Simulation summary

KCdSbBrCl₅ in P1
functional: LAK
remark: doubtful: it includes the strain energy of another functional's geometry
mixing enthalpy with respect to P312 KCdSbCl₆ and P312 KCdSbBr₆: -0.142 meV per atom

RhGa₂In in I-4m2
functional: SCAN
E_form: -0.1 eV/atom

Ca₃Ge₂As₄ in P2₁/c
functional: r2SCAN
electron density-of-states effective mass: 1.3 mₑ
conduction-band effective DOS at room temperature: 3.9e+19 per cm³
energy distance from the lowest conduction band to the next: 0.00 eV
mh*: 0.59 mₑ
hole density-of-states effective mass: 0.62 mₑ
Nv at room temperature: 1.2e+19 per cm³

Ti₃Cu₂(110) surface in I4/mmm, 8.7 Å slab
functional: HISS
work function φ: 4.4 eV